Calculated properties

r2SCAN shifted to the HSE06 gap + SOC predicts that K3H2I3 (C2/m) has a direct absorption onset at α = 1 μm⁻¹ of 5.03 eV, a computed excess of the optical onset over the energy gap of 0.02 eV, a direct absorption onset at α = 10 μm⁻¹ of 5.75 eV, an optical absorption coefficient for vertical transitions at a wavelength of 589 nm of 0.00 per μm and an ideal solar cell efficiency η (thickness L = 0.5 μm, direct absorption) of 0.0 %.
r2SCAN+U+rVV10 shifted to the HSE06 gap predicts that Mn5(TeO3)4Cl2 (P2_1/c) has a direct absorption onset at α = 1 μm⁻¹ of 3.92 eV, a computed excess of the optical onset over the energy gap of 0.14 eV, a direct absorption onset at α = 10 μm⁻¹ of 4.37 eV, an optical absorption coefficient for vertical transitions at a wavelength of 589 nm of 0.00 per μm and an ideal solar cell efficiency η (thickness L = 0.5 μm, direct absorption) of 0.1 %.
r2SCAN shifted to the HSE06 gap gives Rb2UO2F4 (C2/m) a direct absorption onset at α = 1 μm⁻¹ of 6.12 eV, a computed excess of the optical onset over the energy gap of 1.12 eV, a direct absorption onset at α = 10 μm⁻¹ of 6.49 eV, an optical absorption coefficient for vertical transitions at a wavelength of 589 nm of 0.00 per μm and an ideal solar cell efficiency η (thickness L = 0.5 μm, direct absorption) of 0.0 %.
r2SCAN+rVV10 shifted to the HSE06 gap predicts that Rb3Sm2ErS6 (C2/m) (remark: 4f levels left out) has a direct absorption onset at α = 1 μm⁻¹ of 3.74 eV, a computed excess of the optical onset over the energy gap of 0.58 eV, a direct absorption onset at α = 10 μm⁻¹ of 3.83 eV, an optical absorption coefficient for vertical transitions at a wavelength of 589 nm of 0.00 per μm and an ideal solar cell efficiency η (thickness L = 0.5 μm, direct absorption) of 0.4 %.
r2SCAN+rVV10 shifted to the HSE06 gap gives Cs4SrH6 (R-3c) a direct absorption onset at α = 1 μm⁻¹ of 4.03 eV, a computed excess of the optical onset over the energy gap of 0.05 eV, a direct absorption onset at α = 10 μm⁻¹ of 4.27 eV, an optical absorption coefficient for vertical transitions at a wavelength of 589 nm of 0.00 per μm and an ideal solar cell efficiency η (thickness L = 0.5 μm, direct absorption) of 0.0 %.
r2SCAN shifted to the HSE06 gap gives Ca2Ga2O5 (Ima2) a direct absorption onset at α = 1 μm⁻¹ of 4.75 eV, a computed excess of the optical onset over the energy gap of 0.72 eV, a direct absorption onset at α = 10 μm⁻¹ of 5.49 eV, an optical absorption coefficient for vertical transitions at a wavelength of 589 nm of 0.00 per μm and an ideal solar cell efficiency η (thickness L = 0.5 μm, direct absorption) of 0.0 %.
r2SCAN+rVV10 shifted to the HSE06 gap gives Sr6Br5Cl7 (Amm2) a direct absorption onset at α = 1 μm⁻¹ of 6.35 eV, a computed excess of the optical onset over the energy gap of 0.23 eV, a direct absorption onset at α = 10 μm⁻¹ of 7.04 eV, an optical absorption coefficient for vertical transitions at a wavelength of 589 nm of 0.00 per μm and an ideal solar cell efficiency η (thickness L = 0.5 μm, direct absorption) of 0.0 %.
r2SCAN+U shifted to the HSE06 gap predicts that LiCrSi2O6 (P2_1/c) has a direct absorption onset at α = 1 μm⁻¹ of 5.39 eV, a computed excess of the optical onset over the energy gap of 0.08 eV, a direct absorption onset at α = 10 μm⁻¹ of 6.45 eV, an optical absorption coefficient for vertical transitions at a wavelength of 589 nm of 0.00 per μm and an ideal solar cell efficiency η (thickness L = 0.5 μm, direct absorption) of 0.0 %.
r2SCAN+rVV10 shifted to the HSE06 gap gives C8H5F (P2_1) a direct absorption onset at α = 1 μm⁻¹ of 4.60 eV, a computed excess of the optical onset over the energy gap of 0.18 eV, a direct absorption onset at α = 10 μm⁻¹ of 4.60 eV, an optical absorption coefficient for vertical transitions at a wavelength of 589 nm of 0.00 per μm and an ideal solar cell efficiency η (thickness L = 0.5 μm, direct absorption) of 0.0 %.
r2SCAN shifted to the HSE06 gap predicts that BaSr2Sn3O9 (C2) has a direct absorption onset at α = 1 μm⁻¹ of 3.66 eV, a computed excess of the optical onset over the energy gap of 0.49 eV, a direct absorption onset at α = 10 μm⁻¹ of 4.57 eV, an optical absorption coefficient for vertical transitions at a wavelength of 589 nm of 0.00 per μm and an ideal solar cell efficiency η (thickness L = 0.5 μm, direct absorption) of 0.7 %.
r2SCAN+U+rVV10 shifted to the HSE06 gap predicts that MnInBr2Cl (P2_1/m) has a direct absorption onset at α = 1 μm⁻¹ of 3.90 eV, a computed excess of the optical onset over the energy gap of 0.35 eV, a direct absorption onset at α = 10 μm⁻¹ of 3.97 eV, an optical absorption coefficient for vertical transitions at a wavelength of 589 nm of 0.00 per μm and an ideal solar cell efficiency η (thickness L = 0.5 μm, direct absorption) of 0.1 %.
r2SCAN shifted to the HSE06 gap gives La9AlGe3S21 (R3) a direct absorption onset at α = 1 μm⁻¹ of 3.22 eV, a computed excess of the optical onset over the energy gap of 0.35 eV, a direct absorption onset at α = 10 μm⁻¹ of 3.69 eV, an optical absorption coefficient for vertical transitions at a wavelength of 589 nm of 0.00 per μm and an ideal solar cell efficiency η (thickness L = 0.5 μm, direct absorption) of 2.6 %.